We ran r2SCAN+rVV10 on Rb2HgSe (Fm-3m) and found that its conventional cell volume is 542.9 Å³ and its number of atoms in the cell is 16.
We ran SevenNet-l3i5 (machine-learned potential) on La3Mg4Sc (P4/mmm) and found that its conventional cell volume (8 atoms) is 234.5 Å³.
We ran DFT-LDA on half-Heusler AsCoTi (F-43m) and found that its cell volume V (12 atoms) is 165.8 Å³.
When GePd2Ru2Si (P-6m2) is calculated with MACE-MPA-0 (machine-learned potential), the unit cell volume is 83.54 Å³ and the number of formula units Z is 1.
We ran PET-MAD-S 1.6 (machine-learned potential) on C3SiVW (P3m1) and found that its cell volume (Z = 1) is 68.60 Å³.
When CaPb2 (P63/mmc) is calculated with DFT-LDA, the unit cell volume (6 atoms) is 174.7 Å³.
We ran DFT-LDA on WTeO6 (R-3) and found that its unit cell volume (hexagonal axes) is 284.4 Å³, its number of formula units Z is 3 and its volume per atom is 11.85 Å³.
We ran HSE06+D3 on ClF2In (Cmcm) and found that its volume of the unit cell is 294.4 Å³ and its number of formula units Z is 4.
We ran MACE-MPA-0 (machine-learned potential) on FeB-type zirconium monosilicide and found that its volume of the conventional unit cell (8 atoms) is 140.8 Å³.
When LaSO (Cmce) is calculated with r²SCAN, the unit cell volume is 469.4 Å³, the number of formula units Z is 8 and the volume per atom is 19.56 Å³.
We ran r2SCAN+rVV10 on Ba2ZnBi2 (Ibam) and found that its cell volume V is 744.4 Å³ and its number of atoms in the cell is 20.
We ran r²SCAN on Fe5Zn4 (I4/mmm) and found that its conventional cell volume (Z = 2) is 225.2 Å³.
When KAuS (Pnma) is calculated with r²SCAN, the unit cell volume is 372.3 Å³, the number of formula units Z is 4 and the volume per atom is 31.03 Å³.
We ran GGA-PBEsol on CoPd2Sb8 (P-1) and found that its unit cell volume (11 atoms) is 252.0 Å³.
We ran SevenNet-l3i5 (machine-learned potential) on Mo2TaTi (Pmmm) and found that its cell volume is 66.00 Å³ and its number of atoms in the cell is 4.
When SSeTe2Zn4 (P3m1) is calculated with PBEsol+D3(BJ), the unit-cell volume (8 atoms) is 188.1 Å³.
We ran SevenNet-0 (machine-learned potential) on NbNi2 (Immm) and found that its volume of the unit cell is 79.07 Å³ and its number of formula units Z is 2.
When PbPtSeTe (Pmn2_1) is calculated with DFT-LDA, the volume of the unit cell (8 atoms) is 196.0 Å³.
When TiRu4Pt (F-43m) is calculated with SevenNet-l3i5 (machine-learned potential), the conventional cell volume is 367.6 Å³ and the number of formula units Z is 4.
We ran r2SCAN+rVV10 on AgCd2InS4 (I-42m) and found that its cell volume V (Z = 2) is 394.3 Å³.
We ran GGA-PBEsol on CaO6SrTi2 (P4/mmm) and found that its unit-cell volume is 115.9 Å³ and its number of atoms in the cell is 10.
When MoO6RbTe (P-31m) is calculated with GGA-PBEsol, the unit cell volume is 304.6 Å³ and the number of formula units Z is 2.
When NbO6Sr2W (P4/m) is calculated with PET-OMAD-S (machine-learned potential), the cell volume is 127.5 Å³, the number of atoms in the cell is 10 and the volume per atom is 12.75 Å³.
When As2HfTi2Zr (Cmcm) is calculated with r²SCAN, the volume of the conventional unit cell is 419.2 Å³, the number of formula units Z is 4 and the volume per atom is 17.47 Å³.